Simulation summary

ilmenite-type ZnSnO3 | SOGGA11 | cell volume (hexagonal axes, Z = 6): 355.8 Å³